Within DFT (r2SCAN), tetragonal SrRu<sub>2</sub>Sn<sub>2</sub>B (P4/mmm, No. 123) is found to have an optical dielectric constant (real part, 633 nm) of 6.5 and a dielectric loss factor ε″ at 633 nm wavelength of 14.

monoclinic La<sub>2</sub>SiO<sub>5</sub> was studied in hybrid DFT (HSE06), where its calculated energy gap equals 6.1 eV. As measured, La2SiO5 (P21/c) has an optical gap of 4.94 eV (undoped, indirect-allowed Tauc plot, diffuse reflectance).

tetragonal BaCuAgAs<sub>2</sub> (I-4m2, No. 119) was studied in DFT (r2SCAN), where its wavelength of the reflectance dip equals 410 nm and its reflectivity at the dip equals 32 %.

Within HSE06 + spin-orbit coupling, electrons in C6H12CaO14P2 (P-1) is found to have a Seebeck coefficient S at T = 600 K and doping concentration 1e+18 cm⁻³ of -705 uV/K, a Seebeck coefficient S at T = 600 K and doping concentration 1e+19 cm⁻³ of -507 uV/K, a Seebeck coefficient S at T = 600 K and doping concentration 1e+20 cm⁻³ of -308 uV/K and a Seebeck coefficient S at T = 600 K and doping concentration 1e+21 cm⁻³ of -108 uV/K.